r2SCAN+rVV10 gives Rh3Au2Bi8 (Cmmm, orthorhombic) a bare Drude plasma energy of 4.10 eV, a lowest bare plasma energy over all polarisations of 3.77 eV, a lowest plasmon excitation energy of 14.25 eV, a −ε′/ε″ (633 nm) of 0.19, a solar absorptance α_s (opaque) of 37 % and a luminous transmittance of a 10 nm thick film of 20 %.
r2SCAN meta-GGA predicts that PdZn3 (Pmmn, orthorhombic) has a bare Drude plasma energy of 7.56 eV, a lowest bare plasma energy over all polarisations of 6.58 eV, a lowest plasmon excitation energy of 12.16 eV, a −ε′/ε″ (633 nm) of 1.2, a solar absorptance α_s (opaque) of 27 % and a luminous transmittance of a 10 nm thick film of 38 %.
r2SCAN meta-GGA gives Ta5Mn4Pd (P4/mmm) a bare Drude plasma energy of 3.30 eV, a lowest bare plasma energy over all polarisations of 2.12 eV, a lowest plasmon excitation energy of 17.25 eV, a solar absorptance α_s (opaque) of 42 %, a luminous transmittance of a 10 nm thick film of 14 % and a spectral extent of optical hyperbolicity of 0.00 eV.
r2SCAN meta-GGA gives Ca2Pt5Ge3 (Ibam, orthorhombic) a bare Drude plasma energy of 2.88 eV, a lowest bare plasma energy over all polarisations of 2.64 eV, a lowest plasmon excitation energy of 14.91 eV, a −ε′/ε″ (633 nm) of 0.26, a solar absorptance α_s (opaque) of 42 % and a luminous transmittance of a 10 nm thick film of 32 %.
r2SCAN meta-GGA gives YFe4P12 (Im-3) a bare Drude plasma energy of 1.58 eV, a lowest plasmon excitation energy of 21.77 eV, a solar absorptance α_s (opaque) of 57 %, a luminous transmittance of a 10 nm thick film of 24 % and a ⟨ε_2^inter⟩ (800–2500 nm) of 4.5.
r2SCAN meta-GGA predicts that MnAlP (Pnma) has a bare Drude plasma energy of 2.52 eV, a lowest bare plasma energy over all polarisations of 2.07 eV, a lowest plasmon excitation energy of 20.58 eV, a solar absorptance α_s (opaque) of 47 %, a luminous transmittance of a 10 nm thick film of 17 % and a spectral extent of optical hyperbolicity of 0.00 eV.
r2SCAN meta-GGA gives CaRhAl5 (P4/mmm, tetragonal) a bare Drude plasma energy of 4.83 eV, a lowest bare plasma energy over all polarisations of 4.17 eV, a lowest plasmon excitation energy of 15.53 eV, a −ε′/ε″ (633 nm) of 0.16, a solar absorptance α_s (opaque) of 39 % and a luminous transmittance of a 10 nm thick film of 20 %.
r2SCAN meta-GGA predicts that Hf6Sn2P (P-62m) has a bare Drude plasma energy of 2.51 eV, a lowest bare plasma energy over all polarisations of 1.65 eV, a lowest plasmon excitation energy of 17.58 eV, a solar absorptance α_s (opaque) of 44 %, a luminous transmittance of a 10 nm thick film of 20 % and a spectral extent of optical hyperbolicity of 0.00 eV.
r2SCAN meta-GGA gives YTa2B6 (P6/mmm, hexagonal) a bare Drude plasma energy of 6.30 eV, a lowest bare plasma energy over all polarisations of 6.12 eV, a lowest plasmon excitation energy of 21.46 eV, a −ε′/ε″ (633 nm) of 0.03, a solar absorptance α_s (opaque) of 40 % and a luminous transmittance of a 10 nm thick film of 29 %.
r2SCAN meta-GGA predicts that RuCuZn3 (Cmcm, orthorhombic) has a bare Drude plasma energy of 4.39 eV, a lowest bare plasma energy over all polarisations of 4.00 eV, a lowest plasmon excitation energy of 14.03 eV, a −ε′/ε″ (633 nm) of 0.12, a solar absorptance α_s (opaque) of 41 % and a luminous transmittance of a 10 nm thick film of 29 %.
r2SCAN meta-GGA gives Sc6As2TeS3 (C2/m, monoclinic) a bare Drude plasma energy of 3.05 eV, a lowest bare plasma energy over all polarisations of 2.74 eV, a lowest plasmon excitation energy of 18.27 eV, a solar absorptance α_s (opaque) of 55 %, a luminous transmittance of a 10 nm thick film of 54 % and a spectral extent of optical hyperbolicity of 0.00 eV.
r2SCAN meta-GGA gives Ca2Pt2Ga (Immm, orthorhombic) a bare Drude plasma energy of 4.50 eV, a lowest bare plasma energy over all polarisations of 2.87 eV, a lowest plasmon excitation energy of 11.86 eV, a −ε′/ε″ (633 nm) of 0.05, a solar absorptance α_s (opaque) of 42 % and a luminous transmittance of a 10 nm thick film of 43 %.